{"compound": "Y3ScAl2N6", "space_group": "C2", "method": "PET-OMat-S (machine-learned potential)", "unit cell volume [Å³]": 295.3, "number of formula units Z": 2, "volume per atom [Å³]": 12.31}
{"compound": "IrF4 (iridium fluoride)", "space_group": "Fdd2", "method": "optB86b-vdW", "cell volume V (40 atoms) [Å³]": 510.8}
{"compound": "MnSn2TaO8 (manganese tin tantalum oxide)", "space_group": "Immm", "method": "MACE-MPA-0 (machine-learned potential)", "cell volume [Å³]": 585.5, "number of formula units Z": 4}
{"compound": "Cs2Se3S2", "space_group": "Cm", "method": "r²SCAN+rVV10", "unit cell volume (Z = 2) [Å³]": 447.0}
{"compound": "RbTlO (rubidium thallium oxide)", "space_group": "R3m", "method": "r²SCAN+D3(BJ)-ATM", "volume of the conventional unit cell (hexagonal axes, 9 atoms) [Å³]": 214.3, "volume per atom [Å³]": 23.81}
{"compound": "Al5PSb4", "space_group": "R3m", "method": "PET-OMat-S (machine-learned potential)", "cell volume V (hexagonal axes) [Å³]": 847.0, "number of formula units Z": 3, "volume per atom [Å³]": 28.23}
{"compound": "zircon-type ScAsO4", "method": "DFT (PBE)", "cell volume [Å³]": 287.7, "number of atoms in the cell": 24}
{"compound": "In2B2Al3As7", "space_group": "R3m", "method": "PET-OMat-S+D3(BJ) (machine-learned potential)", "cell volume (hexagonal axes) [Å³]": 909.9, "number of formula units Z": 3}
{"compound": "Rb3K2AgSb2", "space_group": "R-3m", "method": "DFT (PBEsol)", "volume of the conventional unit cell (hexagonal axes) [Å³]": 914.4, "number of atoms in the cell": 24}
{"compound": "Hf2SiN", "space_group": "P63/mmc", "method": "HSE12s", "conventional cell volume [Å³]": 117.9, "number of formula units Z": 2}
{"compound": "cubic V3Si", "method": "PW91", "unit cell volume [Å³]": 104.1, "number of atoms in the cell": 8}
{"compound": "InGaAs2 (indium gallium arsenide)", "space_group": "Pmm2", "method": "PET-OMat-S (machine-learned potential)", "volume of the conventional unit cell [Å³]": 86.73, "number of formula units Z": 1, "volume per atom [Å³]": 21.68}
{"compound": "TlTi11Ge11TaO48", "space_group": "Amm2", "method": "DFT (r2SCAN)", "conventional cell volume [Å³]": 1469, "number of formula units Z": 2}
{"compound": "LaS2 (lanthanum sulfide)", "space_group": "Immm", "method": "DFT (r2SCAN)", "cell volume V (Z = 4) [Å³]": 320.2}
{"compound": "MoReS4 (molybdenum rhenium sulfide)", "space_group": "P-6m2", "method": "rev-vdW-DF2", "volume of the unit cell [Å³]": 106.1, "number of atoms in the cell": 6, "volume per atom [Å³]": 17.68}
{"compound": "MoCoRh5Ge (molybdenum cobalt rhodium germanide)", "space_group": "Pmmm", "method": "hybrid DFT (HSE06)", "unit-cell volume [Å³]": 106.2, "number of atoms in the cell": 8}